{"compound": "vanadium", "space_group": "Im-3m", "system": "partner: MgO(001), face: (1 1 0)", "method": "r²SCAN+rVV10", "work of adhesion to MgO(001) by r2SCAN+rVV10 [J/m²]": 1.06}